According to PBEsol, trigonal B4NP2Sb in No. 156 has a volume of the unit cell (Z = 1) of 93.52 Å³. According to OFR2, rhombohedral Ta-Mo compound TaMo6 in No. 166 has a volume of the unit cell (hexagonal axes) of 330.3 Å³ and a number of atoms in the cell of 21. According to HSE03, copper has a unit cell volume (4 atoms) of 47.75 Å³. According to r2SCAN, orthorhombic cesium gadolinium cadmium oxide CsGdCdO3 in No. 63 has a volume of the unit cell (Z = 4) of 496.8 Å³.